Simulation summary

| Compound | Symmetry | Functional | Result |
|---|---|---|---|
| YAuGeTe₃ | Cmcm | r²SCAN+rVV10 | electric field gradient V_zz at Y -3.13 ×10²¹ V/m²; quadrupole asymmetry parameter for yttrium 0.84 |
| La₄NiCu₃ intermetallic | Pmm2 | r²SCAN | electric field gradient V_zz at Ni -4.68 ×10²¹ V/m²; quadrupole asymmetry parameter for nickel 0.04; magnitude of C_Q(Ni) 18.3 MHz; highest zero-field quadrupole resonance frequency of the Ni nuclei 9.18 MHz |